DFT results

Crystal; Space group; Case; Method; Result
As2Ga2In3Sb3; C2; nitrogen-for-arsenic substitution (N_{As}) (next to 4 In), 1 of 6 replaced; HSE; calculated HOMO-LUMO gap 0.000 eV
K2Li2O4Pu; C2/m; -; r²SCAN; formation energy -2.35 eV atom⁻¹
Al4Ge2NiY (10-11); R-3m; outermost layer Al, subsurface Ge; r²SCAN; WF 4.82 eV
Ga2IrMg; Cmcm; -; r²SCAN; bulk modulus B0 105 GPa
HgAl2Te3Se; P1; -; r2SCAN+rVV10; "Hg 5d PDOS per atom integrated over occupied states 10; Hg 5d-band center vs. VBM (occupied states) -6.56 eV; Al 3p PDOS per atom integrated over occupied states 1.8; Te 5s PDOS per atom integrated over occupied states 1.7; Te 5s-band center vs. VBM (occupied states) -10.70 eV; Te 5p PDOS per atom integrated over occupied states 4.5"
MnAu4Al2; I4/mmm; -; r²SCAN; "magnitude of the Al quadrupole coupling constant 2.53 MHz; highest Al NQR frequency 0.731 MHz"
CsHgLiS2; Cmme; mercury monovacancy (V_{Hg}); r2SCAN+rVV10 with HSE06 band edges; "unpaired-electron count n_unp at a net charge of +1 1; unpaired-electron count n_unp at a net charge of 0 0.00; unpaired-electron count n_unp at a net charge of -2 0.00"
Pt6SnTe2; I4mm; -; r²SCAN; "average atomic basin volume of platinum from Bader analysis 18.5 Å³; average atomic basin volume of tin from Bader analysis 13.7 Å³; average atomic basin volume of tellurium from Bader analysis 23.6 Å³"
Ca6LaSr2; P-6m2; -; r²SCAN; avg. Bader charge (La) -1.09 e
Pt3Ru3Ta2; Pmmm; -; r²SCAN; "ωp 4.80 eV; root mean square (RMS) electron velocity on the Fermi surface 5.72 ×10⁵ m/s; product of electrical resistivity ρ and carrier mean free path λ 12.9 ×10⁻¹⁶ Ω m²; minimum unscreened plasma frequency 3.65 eV; maximum plasma energy ħω_p 5.51 eV; ρ0λ along the best axis 10.2 ×10⁻¹⁶ Ω m²"
BrF2Rb3; Immm; -; r2SCAN+rVV10; "energy above hull (E_hull) 27 meV/atom; E_coh per atom 3.54 eV atom⁻¹; ρ_calc 3.61 g/cm³"
Nb8Al; Fmmm; -; r²SCAN; "Nb 4d PDOS per atom integrated over occupied states 4.2; EF-referenced center of mass of the occupied Nb 4d partial DOS -1.74 eV; Al 3p PDOS per atom integrated over occupied states 2.2; EF-referenced center of mass of the occupied Al 3p partial DOS -2.62 eV"
LaCu9Al4; I4/mcm; -; r²SCAN; "interband part of Im ε(ω) at a photon energy of 0.5 eV 108; interband part of Im ε(ω) at a photon energy of 0.75 eV 67; interband part of Im ε(ω) at a photon energy of 1 eV 43; interband part of Im ε(ω) at a photon energy of 1.25 eV 24; interband part of Im ε(ω) at a photon energy of 1.5 eV 20; interband part of Im ε(ω) at a photon energy of 2 eV 16"
Ga7P3Bi3Sb; R3m; -; SevenNet-l3i5 (machine-learned potential); lowest optical-branch frequency at the BZ center (negative for an imaginary mode) 20.50 cm-1
LT-zirconium molybdate; -; +2% [001] uniaxial strain, lateral dimensions fixed; GGA-PBEsol; ε(0) 12.7
rhombohedral yttrium oxychloride; -; for T = 600 K; r2SCAN+rVV10; "median vg (heat carriers, lowest-κ direction) 1.8 km/s; median τph (heat carriers, lowest-κ direction) 31 ps"